Calculations on red bronze KMo3O9 (space group C2/m) with r2SCAN+U yield a formation energy per atom of -2.0 eV per atom.

With r2SCAN+rVV10 and r2SCAN, we obtain for HgAsP (space group P3m1) a frequency of the most intense IR-active phonon of 340 cm⁻¹, a band strength A of the most intense IR absorption of 14.7 km/mol, a sum of infrared (IR) band intensities of 15.7 km/mol and an ωLO,max of 429 cm⁻¹.

With r2SCAN, we obtain for Sc2PtAs (space group Amm2) a DOS at EF with SOC of 0.35 per eV per atom.

With PET-OMat-S (machine-learned potential), we obtain for Zr3N2 (space group R-3m) (at 3 GPa) a lowest ω_opt(Γ) (< 0 if imaginary) of 110.4 cm⁻¹.

Calculations on Sr3AgIn3 (space group C2/m) with r2SCAN yield a silver electric field gradient (Vzz) of -9.47 ×10²¹ V/m² and a silver electric field gradient (EFG) asymmetry parameter of 0.25.

Calculations on Fm-3m Pt(111) on C2/m NiPS3(001) with r2SCAN+rVV10 (remark: this method failed a lab check: work of separation) yield a separation work of 2.09 J/m².

With r2SCAN+rVV10 with HSE06 band edges, we obtain for a promethium-on-bismuth substitution in Bi3GaS6 (space group Cmc2_1) (site 8b at 0.19 0.4 0.07, in the growth that favours it most) (remark: further charges may be stable; Its formation energy is below zero at every Fermi level, so either the crystal takes up this defect in bulk, or a competing phase that would limit it isn't listed) a defect formation energy ΔHD,q (q = +4, EF = EV) of -1.50 eV, a defect formation energy ΔHD,q (q = +3, EF = EV) of -1.97 eV, a defect formation energy ΔHD,q (q = +2, EF = EV) of -1.60 eV and a defect formation energy ΔHD,q (q = 0, EF = EV) of -0.16 eV.

With LDA, we obtain for a neutral Zr vacancy (site 1 of 2) in Zr2GaN (space group R3m) (28-atom cell) a near-Fermi-level density of states (DOS, window half-width ≈ 0.4 eV) of 0.421 states/eV per atom.

With r2SCAN, we obtain for KLiSiP2 (space group C2/m) a shortest Si–P bond length of 2.23 Å, a shortest Li–P bond length of 2.38 Å and a shortest K–P bond length of 3.29 Å.

With HSE06, we obtain for an aluminum-on-magnesium substitution in MgHgCd2Se4 (space group I-42m) a (+/0) charge transition level above the VBM of 1.59 eV and a (+/0) charge transition level below the CBM of 0.01 eV.

Calculations on ZnPtF6 (space group R-3) with r2SCAN yield a K/G of 1.55, a speed of sound (longitudinal) of 3.51 km s⁻¹, a transverse speed of sound of 2.07 km s⁻¹, an average sound velocity of 2.29 km s⁻¹, a Debye temperature θD of 295 K and a minimum lattice thermal conductivity of 0.80 W m⁻¹ K⁻¹.

With r2SCAN+rVV10, we obtain for amorphous SiYAlOxNy (Si:Y:Al = 49:30:21, O:N = 68:32) (remark: a learned potential made the glass) a harmonic heat capacity at 100 K of 0.203 J/(g K), a harmonic heat capacity at 150 K of 0.325 J/(g K), a harmonic heat capacity at 200 K of 0.429 J/(g K), a harmonic heat capacity at 250 K of 0.515 J/(g K), a harmonic heat capacity at room temperature of 0.584 J/(g K) and a harmonic heat capacity at 400 K of 0.682 J/(g K).

With LDA (VWN), we obtain for Hf2Co2Ag (space group P4/mbm) a near-Fermi-level density of states (DOS, window half-width ≈ 0.2 eV) of 0.778 states/eV per atom.

Calculations on Sc8RuZn2 (space group C2/m) with r2SCAN yield a paramagnetic Curie temperature θp of 104 K.

Calculations on Y6Pd13Ga4 (space group Im-3m) with r2SCAN yield a Fermi-level DOS projected onto Y 4d orbitals (per eV per Y atom) of 0.57, a Fermi-level DOS projected onto Pd 4d orbitals (per eV per Pd atom) of 0.15, a Fermi-level DOS projected onto Ga 4s orbitals (per eV per Ga atom) of 0.039 and a Fermi-level DOS projected onto Ga 4p orbitals (per eV per Ga atom) of 0.59.

With r2SCAN, we obtain for MnFe4Pd15 (space group P4/mmm) a theoretical E_gap of 0.0 eV.

Calculations on a random alloy of Sc0.369Y0.631N (space group Fm-3m) with r2SCAN yield a ΔH_mix of 59.9 meV atom⁻¹, an enthalpic interaction parameter of 0.514 eV per shared site, a crystal density of 5.34 g/cm³ and a deviation from Vegard's law, (V − V_Vegard)/V_Vegard of 0.7 %.

With r2SCAN+rVV10 shifted to the HSE06 gap, we obtain for CaAg2HgBr6 (space group R3) an ordinary index no at 589 nm (E ⊥ c) of 2.21 and a n (E ∥ c, λ = 589 nm) of 2.20.

With r2SCAN+rVV10, we obtain for a film of chalcopyrite CuBS2(110) on hexagonal WS2(0001) a separation work of 0.27 J/m², a shortest nearest-neighbor distance across the interface of 3.25 Å and an interfacial dipole energy of -0.10 eV.

With HSE06, we obtain for a calcium-on-zirconium substitution in amorphous O0.6667Zr0.3333 (mean over sites) (remark: this method failed its lab check; a learned potential made the glass) a (0/-) charge transition level above the VBM of 2.20 eV, a (0/-) charge transition level below the CBM of 3.01 eV, a (-/2-) charge transition level above the VBM of 1.18 eV, a (-/2-) charge transition level below the CBM of 4.03 eV, a (0/2-) charge transition level above the VBM of 1.69 eV and a (0/2-) charge transition level below the CBM of 3.52 eV.

Calculations on CoPt3 (space group Pm-3m) with PBEsol yield an electrical resistivity at 300 K of 8 μΩ·cm.

With PBEsol, we obtain for monoclinic Gd2O3 (space group C2/m) a net spin moment of 2.8 Bohr magnetons per atom.

With r2SCAN, we obtain for Ag2PbGeS4 (space group Ama2) a net spin moment of 0.0 Bohr magnetons per atom.

With LDA, we obtain for Sc3AlO (space group Cmmm) a near-Fermi-level density of states (DOS, window half-width ≈ 0.2 eV) of 0.527 states/eV per atom.